ZrNbGa6 in P4/mmm | r2SCAN | modulus of the niobium nuclear quadrupole coupling e²Qq/h 53.0 MHz | highest zero-field quadrupole resonance frequency of the Nb nuclei 8.84 MHz
Sn2GeSi in Pmm2 | PBEsol | lowest zone-centre optic mode frequency (negative when imaginary) 48.53 cm-1
Pd3P2S8 in P-3m1 | r2SCAN + spin-orbit coupling | S_undoped(900 K) -360 uV/K
Ba4NiZn3 in Pmm2 | r2SCAN | maximum ρλ over the transport axes 44.1 ×10⁻¹⁶ Ω m²
HgMnBr3 in C2/m | r2SCAN + spin-orbit coupling | MAE per unit volume 0.055 MJ/m³ | magneto-crystalline anisotropy energy E_MCA 0.048 meV per magnetic atom
BaGe4O9 in P321, at 300 K | r2SCAN | third- to second-order force ratio F3/F2 in percent at classical thermal displacements 14 | percent 4-phonon contribution to τ⁻¹ of heat-carrying phonons 9 | 100 × κC/(κP + κC) 15
NaClF6 in C2/m | r2SCAN+rVV10 | Cl–F nearest-neighbor distance 1.78 Å | Na–F nearest-neighbor distance 2.30 Å
LaAlTe3 in C2/m, at 300 K | r2SCAN+rVV10 | lattice thermal conductivity along the a axis within a single 100 nm grain 0.96 W m⁻¹ K⁻¹ | phonon thermal conductivity in the b direction inside one 100 nm grain 1.2 W m⁻¹ K⁻¹ | lattice thermal conductivity along the c axis within a single 100 nm grain 1.2 W m⁻¹ K⁻¹
ScC in Pnma | r2SCAN, from the Fermi surface | average plasma frequency ωp 1.86 eV
CsNiTiOF5 in Imma | r2SCAN+U | hull distance 22 meV/atom | calculated density 4.24 g/cc
K4MnGa3O8(OH)4 in P1 | HSE06 | calculated energy band gap 2.16 eV
Y5Se6 in C2/m | r2SCAN+rVV10 | mean atomic volume 25.4 Å3/atom
Pr3Si2 in P4/mbm | r2SCAN | intraband plasma frequency 2.05 eV | rms band velocity at the Fermi level 2.52 ×10⁵ m/s | figure of merit ρ0λ 32.1 ×10⁻¹⁶ Ω m² | ωp,min 2.04 eV | highest plasma frequency ωp in any direction 2.09 eV | product of resistivity and electron mean free path along the most favourable axis 30.4 ×10⁻¹⁶ Ω m²
K2SCl6 in Fm-3m | r2SCAN+rVV10 | electric field gradient Vzz at K 0.00 ×10²¹ V/m² | electric field gradient Vzz at S 0.00 ×10²¹ V/m² | electric field gradient Vzz at Cl 23.9 ×10²¹ V/m² | electric field gradient asymmetry η at the chlorine nucleus 0.00 | modulus of the chlorine nuclear quadrupole coupling e²Qq/h 47.2 MHz | highest zero-field quadrupole resonance frequency of the Cl nuclei 23.6 MHz
Zr2Fe17 in P6_3/mmc | r2SCAN | mean atomic volume 13.2 Å3/atom
Sr2CaSnS4 in P2/m | r2SCAN+rVV10 | hull distance 57 meV/atom | atomisation energy per atom 4.68 eV/atom | calculated density 3.75 g/cc | formation energy E_f calculated with spin–orbit coupling (SOC) -1.939 eV/atom
Cd2UO5 in C2/c | r2SCAN | shear elastic modulus 25.6 GPa | elastic modulus 71.3 GPa | Poisson ratio 0.39 | calculated density 7.70 g/cc | bulk modulus B 112 GPa | A^U 0.89
TaNbO4 in C2/m, temperature: 300 | Boltzmann equation in the hybrid HSE06 | average lattice thermal conductivity at room temperature from the Boltzmann transport equation (HSE06) 11.57 W m⁻¹ K⁻¹ | κL along the lowest-κ direction at room temperature (HSE06, BTE) 9.16 W m⁻¹ K⁻¹ | κL,max/κL,min at room temperature (HSE06, BTE) 1.67 | mode-averaged relative phonon linewidth ⟨Γ/ω⟩ (HSE06 + BTE, 300 K) 1.12 % | wave-like tunneling fraction of κL at room temperature from the Boltzmann transport equation with HSE06 1.88 %
Al5As2PSe3 in Pmm2 | r2SCAN | stiffness matrix element C44 35.4 GPa | stiffness matrix element C55 44.4 GPa | stiffness matrix element C66 15.9 GPa
Sc2IrSi2 in P4/mbm | r2SCAN | calculated energy band gap 0.00 eV
K2Ag2US4 in C2/m | r2SCAN | n(K 3p) per atom summed over filled states 6.0 | occupied K 3p band centre relative to the VBM -14.46 eV | n(Ag 4d) per atom summed over filled states 9.8 | occupied Ag 4d band centre relative to the VBM -4.39 eV | n(U 6d) per atom summed over filled states 2.4 | n(U 5f) per atom summed over filled states 2.9
Ti5Si3O in P6_3/mcm | r2SCAN | ωp 2.6 eV | rms Fermi velocity 0.28 ×10⁶ m/s | Allen–Dynes logarithmically averaged phonon energy 29 meV | root-mean-square phonon energy ħω_2 weighted by electron–phonon coupling 33 meV | λ⟨ω²⟩ 310 meV² | phonon energy at which the cumulative electron-phonon coupling λ(ω) reaches half its total 28 meV
ScZr3 in Pm-3m | r2SCAN+rVV10 | mean atomic volume 23.2 Å3/atom
Rh2IrTe6 in C2/m | r2SCAN | photon-energy span of the hyperbolic band 0.05 eV | C*ab 2 | color coordinate L* 78 | red–green coordinate a* 0.00 | b* -1 | smallest principal value of ħω_p 1.06 eV
NaCrPuO6 in C2/c | r2SCAN+U | local magnetic moment on Pu 2.40 Bohr magnetons
Y2MnO4(AsO4) in I-4m2, (310) face, terminated by O over O, O, YAs and O, from the bulk band edges | HSE06 | surface ionization potential 8.28 eV
Sr4AsPBr2 in P2/m, at 600 K | r2SCAN+rVV10 | third- to second-order force ratio F3/F2 in percent at classical thermal displacements 27 | percent 4-phonon contribution to τ⁻¹ of heat-carrying phonons 27 | 100 × κC/(κP + κC) 16
Sr3Lu4O9 in R3 | r2SCAN | me* 0.44 m_e
Ba3ThSe7 in Imm2, on the r2SCAN+rVV10 structure | HSE06 with spin-orbit coupling | calculated energy band gap 1.71 eV
Rb2KAcCl6 in P2_1/c | r2SCAN+rVV10 | Ac–Cl nearest-neighbor distance 2.87 Å | K–Cl nearest-neighbor distance 3.06 Å | Rb–Cl nearest-neighbor distance 3.25 Å
Li4Sr3Si2N6 in C2/m, p-type carriers | r2SCAN + spin-orbit coupling | absolute Seebeck coefficient S(T = 300 K) at doping level N = 1e+18 cm⁻³ 585 uV/K | absolute Seebeck coefficient S(T = 300 K) at doping level N = 1e+19 cm⁻³ 387 uV/K | absolute Seebeck coefficient S(T = 300 K) at doping level N = 1e+20 cm⁻³ 194 uV/K | absolute Seebeck coefficient S(T = 300 K) at doping level N = 1e+21 cm⁻³ 47 uV/K
I-4 Cu2ZnGeTe4(001) on I4/mmm Sr3Ti2O7(001) | r2SCAN+rVV10 with HSE06 band edges | valence-band edge of the film above that of the substrate 1.83 eV | conduction-band edge of the film above that of the substrate -1.24 eV